Simulation summary

formula, space group, method, result
ordered YTe₀.₅Se₀.₅, R3m, r2SCAN+rVV10, ρλ figure of merit along the worst transport axis 219 ×10⁻¹⁶ Ω m²
SmPtP, P6̄m2, r²SCAN, ρλ figure of merit along the worst transport axis 20.6 ×10⁻¹⁶ Ω m²
YCu₈Zn₃, P3m1, r²SCAN, ρλ figure of merit along the worst transport axis 22.0 ×10⁻¹⁶ Ω m²
SnBiAs, C2/m, r2SCAN+rVV10, ρλ figure of merit along the worst transport axis 21.5 ×10⁻¹⁶ Ω m²
Ni₇Cu₃, C2/m, r²SCAN, ρλ figure of merit along the worst transport axis 10.1 ×10⁻¹⁶ Ω m²; spin polarization of the current 53 %
Cm2Rh3Cu, R-3m, r²SCAN, ρλ figure of merit along the worst transport axis 12.7 ×10⁻¹⁶ Ω m²
RhIr6Pt, P4/mmm, r²SCAN, ρλ figure of merit along the worst transport axis 5.04 ×10⁻¹⁶ Ω m²
La₄Pt₉Al₂₄, P1̄, r²SCAN, ρλ figure of merit along the worst transport axis 77.1 ×10⁻¹⁶ Ω m²